Computed values

When tetragonal CdBeGeSe4 [I-4] (temperature: 300, carriers: holes, doping: 19) is calculated with r2SCAN, the share of polar phonons in the pure crystal's scattering of holes at 300 K is 89 %, the holes' deformation potential is 0.9 eV and the electronic permittivity, as AMSET was given it is 6.6.

When tetragonal Ta4AlGe [P4/mcc] is calculated with PBE, the volume is 17.1 Å³ per atom.